Computed values

Formula & Symmetry & Functional & Result \\
\hline
Hg$_2$SnSiP$_4$ & I$\bar{4}$ & r2SCAN shifted to the HSE06 gap & refractive index at long wavelengths 3.46; electronic permittivity 12.0; refractive index at 589 nm 4.37; birefringence at long wavelengths 0.037; birefringence at 589 nm 0.027; onset of direct absorption at 1 per μm 1.30 eV \\
MnSe$_3$O$_9$ & Cc & r2SCAN+U shifted to the HSE06 gap & refractive index at long wavelengths 1.81; electronic permittivity 3.28; refractive index at 589 nm 1.86; birefringence at long wavelengths 0.050; birefringence at 589 nm 0.060; Abbe number 21 \\
CsTlCdBr4 & P21/m & r2SCAN shifted to the HSE06 gap+SOC & refractive index at long wavelengths 1.92; electronic permittivity 3.68; refractive index at 589 nm 1.98; birefringence at long wavelengths 0.077; birefringence at 589 nm 0.087; Abbe number 20 \\
Y2TiVO6 & P21/c & r2SCAN+U shifted to the HSE06 gap & refractive index at long wavelengths 2.40; electronic permittivity 5.75; refractive index at 589 nm 3.37; birefringence at long wavelengths 0.159; birefringence at 589 nm 0.427; onset of direct absorption at 1 per μm 1.77 eV \\
AuI$_7$ & P$\bar{1}$ & r2SCAN+rVV10 shifted to the HSE06 gap & refractive index at long wavelengths 3.18; electronic permittivity 10.1; refractive index at 589 nm 2.87; birefringence at long wavelengths 1.204; birefringence at 589 nm 2.216; onset of direct absorption at 1 per μm 1.09 eV \\
NaIn(BF$_4$)$_2$ & P$\bar{3}$ & r2SCAN shifted to the HSE06 gap & refractive index at long wavelengths 1.45; electronic permittivity 2.12; refractive index at 589 nm 1.47; birefringence at long wavelengths 0.001; birefringence at 589 nm 0.000; Abbe number 35 \\
K$_2$NaSbSe$_4$ & I$\bar{4}$2m & r2SCAN+rVV10 shifted to the HSE06 gap & refractive index at long wavelengths 2.26; electronic permittivity 5.11; refractive index at 589 nm 2.45; birefringence at long wavelengths 0.072; birefringence at 589 nm 0.104; onset of direct absorption at 1 per μm 2.83 eV \\
Ba$_2$Pt(OH)$_8$ & Pbca & r2SCAN shifted to the HSE06 gap & refractive index at long wavelengths 1.79; electronic permittivity 3.20; refractive index at 589 nm 1.81; birefringence at long wavelengths 0.022; birefringence at 589 nm 0.022; Abbe number 43 \\
PtAu2F8 & P-1 & r2SCAN+rVV10 shifted to the HSE06 gap & refractive index at long wavelengths 2.34; electronic permittivity 5.47; refractive index at 589 nm 1.99; birefringence at long wavelengths 0.818; birefringence at 589 nm 1.601; onset of direct absorption at 1 per μm 1.42 eV \\
TlY2F7 & Cmmm & r2SCAN shifted to the HSE06 gap & refractive index at long wavelengths 1.56; electronic permittivity 2.44; refractive index at 589 nm 1.58; birefringence at long wavelengths 0.009; birefringence at 589 nm 0.009; Abbe number 55 \\
SrGa$_2$(SeO$_3$)$_4$ & P$\bar{1}$ & r2SCAN shifted to the HSE06 gap & refractive index at long wavelengths 1.86; electronic permittivity 3.46; refractive index at 589 nm 1.89; birefringence at long wavelengths 0.121; birefringence at 589 nm 0.130; Abbe number 40 \\
NiC$_2$N$_2$H$_4$S$_4$ & P2$_1$/c & r2SCAN+rVV10 shifted to the HSE06 gap & refractive index at long wavelengths 2.06; electronic permittivity 4.23; refractive index at 589 nm 2.14; birefringence at long wavelengths 0.379; birefringence at 589 nm 0.436; Abbe number 15 \\
LiTlPbCl$_6$ & P$\bar{3}$1c & r2SCAN+rVV10 shifted to the HSE06 gap & refractive index at long wavelengths 2.02; electronic permittivity 4.06; refractive index at 589 nm 2.12; birefringence at long wavelengths 0.012; birefringence at 589 nm 0.012; Abbe number 10 \\
YMgB$_5$O$_{10}$ & P2$_1$/c & r2SCAN shifted to the HSE06 gap & refractive index at long wavelengths 1.70; electronic permittivity 2.89; refractive index at 589 nm 1.71; birefringence at long wavelengths 0.025; birefringence at 589 nm 0.026; Abbe number 82 \\
AgBiPdSe$_3$ & P2$_1$2$_1$2$_1$ & r2SCAN+rVV10 shifted to the HSE06 gap & refractive index at long wavelengths 4.11; electronic permittivity 16.9; refractive index at 589 nm 4.29; birefringence at long wavelengths 0.476; birefringence at 589 nm 1.058; onset of direct absorption at 1 per μm 1.27 eV \\
Na$_3$PuSb$_2$Te$_6$ & C2/m & r2SCAN+rVV10 shifted to the HSE06 gap & refractive index at long wavelengths 3.15; electronic permittivity 9.94; refractive index at 589 nm 3.71; birefringence at long wavelengths 0.345; birefringence at 589 nm 0.620; onset of direct absorption at 1 per μm 1.84 eV \\
Cs$_3$CeY$_2$Te$_6$ & C2/m & r2SCAN+rVV10 shifted to the HSE06 gap & refractive index at long wavelengths 2.25; electronic permittivity 5.05; refractive index at 589 nm 2.36; birefringence at long wavelengths 0.079; birefringence at 589 nm 0.107; onset of direct absorption at 1 per μm 3.59 eV \\
C$_9$H$_{10}$O$_4$ & P1 & r2SCAN+rVV10 shifted to the HSE06 gap & refractive index at long wavelengths 1.76; electronic permittivity 3.09; refractive index at 589 nm 1.81; birefringence at long wavelengths 0.449; birefringence at 589 nm 0.530; Abbe number 19 \\
Ag2ZnO4 & I41/a & r2SCAN shifted to the HSE06 gap & refractive index at long wavelengths 2.93; electronic permittivity 8.57; refractive index at 589 nm 3.48; birefringence at long wavelengths 0.237; birefringence at 589 nm 0.122; onset of direct absorption at 1 per μm 2.27 eV \\
BaSm$_2$CoO$_5$ & Immm & r2SCAN+U shifted to the HSE06 gap & refractive index at long wavelengths 2.05; electronic permittivity 4.21; refractive index at 589 nm 2.10; birefringence at long wavelengths 0.026; birefringence at 589 nm 0.032; Abbe number 32 \\
Li$_3$Pm$_2$DyS$_6$ & C2/m & r2SCAN shifted to the HSE06 gap & refractive index at long wavelengths 2.34; electronic permittivity 5.48; refractive index at 589 nm 2.47; birefringence at long wavelengths 0.101; birefringence at 589 nm 0.121; Abbe number 14 \\
CuPdF4 & Pc & r2SCAN shifted to the HSE06 gap & refractive index at long wavelengths 1.75; electronic permittivity 3.08; refractive index at 589 nm 1.81; birefringence at long wavelengths 0.066; birefringence at 589 nm 0.073; Abbe number 19 \\
KMg$_2$MoF$_8$ & C2/m & r2SCAN+U shifted to the HSE06 gap & refractive index at long wavelengths 1.45; electronic permittivity 2.10; refractive index at 589 nm 1.46; birefringence at long wavelengths 0.006; birefringence at 589 nm 0.006; Abbe number 72 \\
Rb$_6$SrCl$_8$ & Fm$\bar{3}$m & r2SCAN+rVV10 shifted to the HSE06 gap & refractive index at long wavelengths 1.52; electronic permittivity 2.32; refractive index at 589 nm 1.54; Abbe number 50; onset of direct absorption at 1 per μm 6.45 eV; calculated onset above band gap 0.01 eV \\